Crystal	Symmetry	System	measured	Method	Remark	Result
MoPdSe4	P21/c	-	-	HSE06	-	D(E) averaged from about 0.4 eV below to about 0.4 eV above EF 0.434 states/eV per atom
tetragonal SrHfO3	#140	Sr vacancy (V(Sr)), under the most favorable growth conditions for the defect	-	r2SCAN with HSE06 band edges	The perfect crystal gains by a distortion that a defect or a carrier set off in another calculation, so it is probably unstable at 0 K, and these numbers are for the undistorted form	formation energy with the Fermi level at midgap -0.28 eV
YLu3Zr2P6	Amm2	+0.75% biaxial strain in the (010) plane	-	PBEsol	-	atomic volume 20 Å^3/atom
monoclinic ordered Sn0.8Ge0.2S0.8Se1.2	#8	nanosheet, 2 layers thick	-	PET-MAD-S 1.6+D3(BJ) (machine-learned potential)	-	cleavage energy 0.3 J m⁻²
Ni5SiSe2	I4/mmm	sheet, 3 layers	-	LDA	-	work function 4.8 eV
tetragonal TaFe2Rh	#129	-	-	r2SCAN	-	net magnetization 1.3 μB per atom
hexagonal InNb6N3	#194	spin-orbit: if heavy	-	r2SCAN with the coupling to phonons	-	Sommerfeld coefficient γ (r2SCAN, SOC-corrected where applicable) 22.70 mJ/(mol K²)
defect chalcopyrite HgIn2Te4	I-4	on the r2SCAN+rVV10 structure	band gap = 0.86 eV (defect chalcopyrite (uncertain), 298 K)	DD-RSH-CAM with spin-orbit coupling	-	computed band gap 1.2 eV
monoclinic ordered Sr0.25Ca0.75SnO3	#6	-	-	r2SCAN	-	elastic stiffness C46 0.6 GPa
tetragonal SrPtGa2Si	#107	using the SrPtAl2Si cell parameters	-	PBEsol	-	D(E) averaged from about 0.2 eV below to about 0.2 eV above EF 0.383 states/eV per atom; direction-averaged ωp 5.327 eV; ab-plane unscreened plasma frequency 5.404 eV; bare c-axis plasma frequency ωp,c 5.167 eV; direction-averaged ρλ 13.25 10⁻¹⁶ Ω m²; basal-plane ρλ 12.58 10⁻¹⁶ Ω m²
trigonal InAlTeO6	#163	-	-	r2SCAN	-	298 K rms displacement ⟨u_c²⟩^(1/2) of oxygen atoms 0.072 Å; rms thermal displacement of O atoms normal to the c axis at 298 K 0.067 Å
monoclinic LaAcTh2As4	#10	-	-	r2SCAN+rVV10	-	DOS at EF with SOC 0.40 per eV per atom